DFT results

According to r2SCAN+rVV10, defect chalcopyrite Al2CdTe4 [I-4, No. 82] (absolute temperature 600 K) has a phonon frequency below which 50% of the heat is carried of 28 cm⁻¹ and a phonon frequency below which 90% of the heat is carried of 67 cm⁻¹.

At the r2SCAN+U level, β-cobalt sulphate (absolute temperature 300 K) shows a phonon frequency below which 50% of the heat is carried of 70 cm⁻¹ and a phonon frequency below which 90% of the heat is carried of 206 cm⁻¹.

According to r2SCAN+rVV10, MnPtSe4 [C2/m, No. 12] (absolute temperature 300 K) has a phonon frequency below which 50% of the heat is carried of 56 cm⁻¹ and a phonon frequency below which 90% of the heat is carried of 107 cm⁻¹.

According to r2SCAN+rVV10, Yb(OH)2Cl [P21/m] (at 300 K) has a phonon frequency below which 50% of the heat is carried of 54 cm⁻¹ and a phonon frequency below which 90% of the heat is carried of 156 cm⁻¹.

At the r2SCAN+U level, Ag2FeO4Sc [P-3m1, No. 164] (absolute temperature 600 K) shows a phonon frequency below which 50% of the heat is carried of 94 cm⁻¹ and a phonon frequency below which 90% of the heat is carried of 276 cm⁻¹.

At the r²SCAN level, beta-tantalum oxide nitride [P21/c, No. 14] (absolute temperature 300 K) shows a phonon frequency below which 50% of the heat is carried of 88 cm⁻¹ and a phonon frequency below which 90% of the heat is carried of 230 cm⁻¹.

According to r2SCAN+rVV10, Ba2CdS3 [Pnma, No. 62] (absolute temperature 300 K) has a phonon frequency below which 50% of the heat is carried of 38 cm⁻¹ and a phonon frequency below which 90% of the heat is carried of 93 cm⁻¹.

According to r2SCAN+rVV10, CaMn2Sb2 [P-3m1, No. 164] (absolute temperature 300 K) has a phonon frequency below which 50% of the heat is carried of 52 cm⁻¹ and a phonon frequency below which 90% of the heat is carried of 93 cm⁻¹.

According to r²SCAN, Ba2InTaO6 [Fm-3m] (at 300 K) has a phonon frequency below which 50% of the heat is carried of 83 cm⁻¹ and a phonon frequency below which 90% of the heat is carried of 269 cm⁻¹.

At the r2SCAN+rVV10 level, praseodymium oxide iodide (PrOI) [P4/nmm, No. 129] (absolute temperature 600 K) shows a phonon frequency below which 50% of the heat is carried of 58 cm⁻¹ and a phonon frequency below which 90% of the heat is carried of 377 cm⁻¹.

At the r2SCAN+rVV10 level, BaGa2Se4 [I422] (at 600 K) shows a phonon frequency below which 50% of the heat is carried of 47 cm⁻¹ and a phonon frequency below which 90% of the heat is carried of 133 cm⁻¹.

According to r²SCAN, zinc chromate(VI) (ZnCrO4) [Cmcm, No. 63] (absolute temperature 300 K) has a phonon frequency below which 50% of the heat is carried of 72 cm⁻¹ and a phonon frequency below which 90% of the heat is carried of 191 cm⁻¹.

At the r²SCAN level, ilmenite-type magnesium metasilicate (absolute temperature 300 K) shows a phonon frequency below which 50% of the heat is carried of 144 cm⁻¹ and a phonon frequency below which 90% of the heat is carried of 363 cm⁻¹.

According to r²SCAN, B1 yttrium(III) nitride (absolute temperature 300 K) has a phonon frequency below which 50% of the heat is carried of 112 cm⁻¹ and a phonon frequency below which 90% of the heat is carried of 295 cm⁻¹.

At the r2SCAN+U level, AsCoO6Rh [P-31c, No. 163] (absolute temperature 600 K) shows a phonon frequency below which 50% of the heat is carried of 90 cm⁻¹ and a phonon frequency below which 90% of the heat is carried of 213 cm⁻¹.

At the r2SCAN+U level, Sr2MnAlO5 [Ima2] (at 600 K) shows a phonon frequency below which 50% of the heat is carried of 82 cm⁻¹ and a phonon frequency below which 90% of the heat is carried of 512 cm⁻¹.

According to r²SCAN, GeNa2S3 [P21/c, No. 14] (absolute temperature 300 K) has a phonon frequency below which 50% of the heat is carried of 32 cm⁻¹ and a phonon frequency below which 90% of the heat is carried of 132 cm⁻¹.

According to r2SCAN+rVV10, AgK2P [Cmcm, No. 63] (absolute temperature 300 K) has a phonon frequency below which 50% of the heat is carried of 46 cm⁻¹ and a phonon frequency below which 90% of the heat is carried of 111 cm⁻¹.

At the r²SCAN level, dilithium peroxide (Li2O2) [Pnma, No. 62] (absolute temperature 300 K) shows a phonon frequency below which 50% of the heat is carried of 140 cm⁻¹ and a phonon frequency below which 90% of the heat is carried of 271 cm⁻¹.

According to r²SCAN, Mg3B7O13F [R3c] (at 600 K) has a phonon frequency below which 50% of the heat is carried of 100 cm⁻¹ and a phonon frequency below which 90% of the heat is carried of 233 cm⁻¹.

At the r²SCAN level, Be2Te3Zn [Cc, No. 9] (absolute temperature 600 K) shows a phonon frequency below which 50% of the heat is carried of 40 cm⁻¹ and a phonon frequency below which 90% of the heat is carried of 108 cm⁻¹.

According to r²SCAN, CrS6Y3 [Pnnm, No. 58] (absolute temperature 600 K) has a phonon frequency below which 50% of the heat is carried of 64 cm⁻¹ and a phonon frequency below which 90% of the heat is carried of 170 cm⁻¹.

At the r²SCAN level, SbB3O6 [C2] (at 300 K) shows a phonon frequency below which 50% of the heat is carried of 65 cm⁻¹ and a phonon frequency below which 90% of the heat is carried of 500 cm⁻¹.

According to r2SCAN+rVV10, copper tungsten selenide (Cu2WSe4) [I-42m, No. 121] (absolute temperature 600 K) has a phonon frequency below which 50% of the heat is carried of 39 cm⁻¹ and a phonon frequency below which 90% of the heat is carried of 83 cm⁻¹.